{"compound": "K2SrP4O12", "space_group": "I-4", "system": "interstitial Sr", "method": "r2SCAN with HSE06 band edges", "remark": "further charges may be stable", "number of unpaired electrons in the +2 charge state": 0.00, "number of unpaired electrons in the +1 charge state": 1}
{"compound": "La3ONS2", "space_group": "C2/m", "system": "N on S's site, site 4i at 0.21 0 0.16", "method": "r2SCAN with HSE06 band edges", "remark": "further charges may be stable", "number of unpaired electrons in the 0 charge state": 1, "number of unpaired electrons in the -1 charge state": 0.00}
{"compound": "rhombohedral BiI₃", "system": "Te_I", "method": "r2SCAN+rVV10 with HSE06 band edges", "number of unpaired electrons in the +3 charge state": 0.00, "number of unpaired electrons in the +1 charge state": 0.00, "number of unpaired electrons in the 0 charge state": 1, "number of unpaired electrons in the -1 charge state": 0.00}
{"compound": "BaGaAlTe₄", "space_group": "No. 125", "system": "Vac_Te", "method": "r2SCAN+rVV10 with HSE06 band edges", "remark": "further charges may be stable", "number of unpaired electrons in the +2 charge state": 0.00, "number of unpaired electrons in the +1 charge state": 1, "number of unpaired electrons in the 0 charge state": 0.00}
{"compound": "MoSeS", "space_group": "No. 164", "system": "F_Se", "method": "r2SCAN+rVV10 with HSE06 band edges", "number of unpaired electrons in the +1 charge state": 0.00, "number of unpaired electrons in the 0 charge state": 1, "number of unpaired electrons in the -1 charge state": 0.00}
{"compound": "HgCd2SeS2", "space_group": "Cmc21", "system": "Li on Hg's site", "method": "r2SCAN+rVV10 with HSE06 band edges", "remark": "further charges may be stable", "number of unpaired electrons in the 0 charge state": 1, "number of unpaired electrons in the -1 charge state": 0.00}
{"compound": "Ba₄B₂ON₄", "space_group": "No. 64", "system": "Vac_N", "method": "r2SCAN with HSE06 band edges", "remark": "further charges may be stable", "number of unpaired electrons in the +1 charge state": 0.00, "number of unpaired electrons in the 0 charge state": 1, "number of unpaired electrons in the -1 charge state": 2, "number of unpaired electrons in the -2 charge state": 1}
{"compound": "V₂Te₂O₉", "space_group": "No. 14", "system": "Va_O, 4e site (0.19, 0.64, 0.95)", "method": "r2SCAN with HSE06 band edges", "remark": "further charges may be stable", "number of unpaired electrons in the +2 charge state": 0.00, "number of unpaired electrons in the +1 charge state": 1}
{"compound": "Hf3ZrO8", "space_group": "P-1", "system": "Zr vacancy", "method": "r2SCAN with HSE06 band edges", "remark": "further charges may be stable", "number of unpaired electrons in the +1 charge state": 1, "number of unpaired electrons in the 0 charge state": 0.00, "number of unpaired electrons in the -3 charge state": 1, "number of unpaired electrons in the -4 charge state": 0.00}
{"compound": "smithsonite (ZnCO₃)", "system": "Cu_Zn", "method": "r2SCAN with HSE06 band edges", "number of unpaired electrons in the +1 charge state": 2, "number of unpaired electrons in the 0 charge state": 1, "number of unpaired electrons in the -1 charge state": 0.00}
{"compound": "SrY₂S₄", "space_group": "No. 62", "system": "N_S, Wyckoff position 4c at (0.48, 0.25, 0.28)", "method": "r2SCAN with HSE06 band edges", "number of unpaired electrons in the +3 charge state": 0.00, "number of unpaired electrons in the +2 charge state": 1, "number of unpaired electrons in the +1 charge state": 0.00, "number of unpaired electrons in the -1 charge state": 0.00}
{"compound": "RbNaS", "space_group": "No. 129", "system": "Vac_Na", "method": "r2SCAN+rVV10 with HSE06 band edges", "remark": "further charges may be stable", "number of unpaired electrons in the 0 charge state": 1, "number of unpaired electrons in the -1 charge state": 0.00}